Q: What does r2SCAN+U give for (VO)3(AsO4)2·2H2O (P-1)?
A: The energy above hull (E_hull) is 0.0 meV atom⁻¹ and the calculated density is 3.66 g/cc.

Task: estimate the r²SCAN result for Ca2TaIr4Ge3 (P-4m2).
Answer: formation energy -0.70 eV/atom

Task: estimate the r2SCAN+rVV10 result for Gd2Sb (I4/mmm).
Answer: magnetic moment per atom 5.35 Bohr magnetons per atom

Task: estimate the r2SCAN + spin-orbit coupling result for Fe2CoPd3 (Cmmm).
Answer: hardness parameter κ 0.42, upper limit of the energy product 343 kJ/m³ and total spin magnetisation (μ₀M_spin) 1.38 T

Q: What does r2SCAN+U+rVV10 give for K2HgMnCl6 (P-1)?
A: The effective mass of holes at 20° to the ac-plane normal is 0.42 m_e and the effective mass of holes at an angle of 20° to [10−1] is 0.53 m_e.

Q: What does r2SCAN+DMFT at 600 K with a fixed double counting give for Mn7Fe (Im-3m) (double counting: fixed, bands: r2scan, kelvin: 600, wavelength: 5000)?
A: The paramagnetic gap from the DMFT optics calculation is 0.0 eV, the R(5000 nm) from DMFT is 85 %, the α(5000 nm) from DMFT is 30.7 per μm, the ∫σ_DMFT(ω)dω/∫σ_band(ω)dω for ħω below 0.5 eV is 47 %, the share of incident solar energy absorbed by a flat surface in DMFT is 33.1 % and the visible light transmittance of a 10 nm metal film (DMFT) is 19 %.

Q: What does r²SCAN give for Cu3Ge (Cmcm)?
A: The rigidity modulus is 51 GPa and the Young's modulus E is 136 GPa.

Q: What does r²SCAN give for CaSc3(BO3)4 (R32)?
A: The compression modulus is 141 GPa.